TiAlN<sub>2</sub> (001) [rock salt (100)]/CaCd<sub>2</sub>P<sub>2</sub> (10-11) stack / r2SCAN+rVV10 (remark: this method failed a lab check: work of separation) / ideal work of separation 0.82 J m⁻²
cubic ZnS (100)/Ba<sub>3</sub>GeO (010) stack / r2SCAN+rVV10 / ideal work of separation 1.32 J m⁻² / shortest interfacial contact distance 1.88 Å
CaCd<sub>2</sub>As<sub>2</sub> (0001)/TlSbTe<sub>2</sub> (0001) stack / r2SCAN+rVV10 / ideal work of separation 0.506 J m⁻² / shortest interfacial contact distance 3.13 Å / interface dipole 0.329 eV
Pd (001)–BaO-terminated BaZrO<sub>3</sub> (001) interface / r2SCAN+rVV10 (remark: this method failed a lab check: a work of adhesion's change between two substrates) / ideal work of separation 1.18 J m⁻² / interfacial work of adhesion (bounded above by 2γ of the metal) 1.18 J m⁻² / equilibrium wetting angle θ<sub>eq</sub> 116 °
BaSiO<sub>3</sub> (001)/KYS<sub>2</sub> (10-14) stack / r2SCAN+rVV10 / ideal work of separation 0.59 J m⁻² / shortest interfacial contact distance 2.19 Å / interface dipole -1.15 eV
Ir (111)/MoGe<sub>2</sub> (001) stack / r2SCAN+rVV10 / ideal work of separation 4.27 J m⁻² / shortest interfacial contact distance 2.44 Å / contact potential difference Φ(Ir) − Φ(MoGe<sub>2</sub>) 1.36 eV
BaS<sub>3</sub> (100)/hexagonal CdS (10-10) stack / r2SCAN+rVV10 / ideal work of separation 0.94 J m⁻² / shortest interfacial contact distance 2.56 Å / interface dipole -0.35 eV
C2/c Y2MoO6(010) on P63mc BeO(10-10) / r2SCAN+rVV10 / ideal work of separation 1.22 J m⁻² / shortest interfacial contact distance 1.60 Å / interface dipole -0.71 eV